Computed values

FeIn2Si (iron indium silicide) [#8] by DFT-r2SCAN → magnetic moment 0.00 μ_B/atom
FeN4 [C2/m] by DFT-r2SCAN → magnetic moment 0.00 μ_B/atom
CaLa2CrO6 (calcium lanthanum chromium oxide) [#2] by r²SCAN+U → magnetic moment 0.00 μ_B/atom
SrMoSiO5 [#15] by r²SCAN+U → magnetic moment 0.00 μ_B/atom
LiBiGeS4 [#126] by r²SCAN+rVV10 → magnetic moment 0.00 μ_B/atom
Ni3PdO6 (nickel palladium oxide) [#146] by r²SCAN+U → magnetic moment 0.40 μ_B/atom
Li2In3Si2As [Imm2] by DFT-r2SCAN → magnetic moment 0.00 μ_B/atom
Co-Pd-Ni compound CoPdNi4 [#156] by DFT-PBEsol → magnetic moment 0.75 μ_B/atom